| Formula | Symmetry | System | Method | Remark | Result |
|---|---|---|---|---|---|
| Sn3Pb3S2Te4 | Pm, no. 6 | uniaxial strain ε = +0.5% along [100] | DFT-HSE06 | - | calculated minimum direct band gap 0.349 eV |
| MgPd5Zn4 | P4/mmm, no. 123 | - | DFT-r2SCAN | - | bulk modulus B0 145 GPa |
| β-MoTe2(001) on top of orthorhombic Si2N2O(110) | - | - | r2SCAN+rVV10 | this method failed a lab check: work of separation | separation work 0.363 J/m² |
| RbKF3 | Imma | - | DFT-r2SCAN | - | volume magnetization μ0M 0.11 T |
| francium oxide | R-3m, no. 166 | - | r2SCAN+rVV10 | - | energy above the convex hull 0.0 meV/atom; crystallographic density Dx 7.40 g/cm3; DFT+SOC formation energy -1.169 eV/atom |
| LaPt2GeSb | P21/m | - | DFT-r2SCAN | - | R(450 nm) 45 %; R(550 nm) 43 %; R(633 nm) 46 %; R(650 nm) 46 % |
| Ag2BiSnTe4 | P2/m, no. 10 | - | r2SCAN+rVV10 | - | distance between the nearest silver and tellurium atoms 2.96 Å; distance between the nearest tin and tellurium atoms 3.09 Å; distance between the nearest bismuth and tellurium atoms 3.12 Å |
| Sr2Rh9B6 | P6/mmm, no. 191 | - | DFT-r2SCAN | - | shear modulus of elasticity 97.0 GPa; modulus of elasticity in tension 250 GPa; lateral contraction ratio ν 0.29; crystallographic density Dx 8.23 g/cm3; hydrostatic bulk modulus 194 GPa; A^U 0.15 |
| TaRhPd2 | P4/mmm, no. 123 | - | DFT-r2SCAN | - | bulk modulus B0 248 GPa |
| Fm-3m Ag(100) on C2/m Al2O3(100) | - | - | r2SCAN+rVV10 | - | shortest interatomic distance across the interface 2.69 Å; interface dipole potential step ΔV 1.08 eV |
| CaMn2F6 | Ccce | double counting: following, bands: r2scan, kelvin: 600 | r2SCAN+DMFT at 600 K | - | DMFT magnetic-ion character of the band-edge states (lesser of the two edge values, 0 if there is no gap or a broad band defines it) 87 % |
| RbBrCl2 | P63/mmc, no. 194 | - | the Bethe-Salpeter equation (on r2SCAN's bands) | - | S1 exciton binding energy (BSE) 1.863 eV; exciton singlet–triplet splitting 553.8 meV; energy of the first non-dark singlet exciton relative to the lowest singlet 841 meV; splitting between the lowest singlet and the lowest bright exciton 1247 meV |
| MgAgZn4 | F-43m, no. 216 | - | DFT-r2SCAN | - | unscreened plasma frequency 6.3 eV; rms electron speed at EF 0.97 ×10⁶ m/s; Fermi-level density of states g(EF) summed over spin 0.25 per eV per atom; electron-phonon interaction constant λel-ph 0.37; transport EPC parameter 0.37; phonon energy ħω where cumulative λtr(ω) reaches λtr/2 12 meV |
| Mg3Pd2Zn7 | R-3m | - | DFT-r2SCAN | - | volume-normalised absorption cross-section of a small spherical particle in water over 400–700 nm 15 μm²/μm³; volume-normalised absorption cross-section of a small spherical particle in water over 700–1350 nm 2.7 μm²/μm³ |
| Ru2HfSi | Fm-3m | P on Si's site | r2SCAN with HSE06 band edges | - | (0/+) CTL above the VBM 0.84 eV; (0/+) CTL below the CBM 0.00 eV |
| Co2PtNi2Al5 | P4/mmm | (101) surface, 5.5 Å film | DFT-HSE06 | doubtful: it includes the strain energy of another functional's geometry | specific surface energy 1.9 J/m² |